Calculated properties

r2SCAN+U gives trigonal Li₄Fe₃F₁₂ in P312 (remark: the magnetic order is undecided) a magnetic moment per formula unit of 0.00 μB.